compound  symmetry  method  r2SCAN gap with the coupling [eV]
rhombohedral Co2Sn3Te3  R-3  r²SCAN+SOC  0.70
Sr3Si4P6  P21/m  r²SCAN+SOC  0.80
CaPd(BO3)2  R-3  r²SCAN+SOC  2.15
RbLi2Br3  Immm  r²SCAN+SOC  4.98
monoclinic Ti2CoRhAs2  Pm  r²SCAN+SOC  0.99
rhombohedral Ba3Co2O8  R-3m  r²SCAN+SOC  0.96
Na4Zr3S8  R-3m  r²SCAN+SOC  1.48
triclinic C19H15BBrNO2  P-1  r²SCAN+SOC  2.15
monoclinic Ca3Ce2HfN6  C2/m  r²SCAN+SOC  1.53
TlSr2ScO5  Ima2  r²SCAN+SOC  1.40
monoclinic NaVTeO5  P21/c  r²SCAN+SOC  3.31
Na6MoBr12  R-3  r²SCAN+SOC  0.76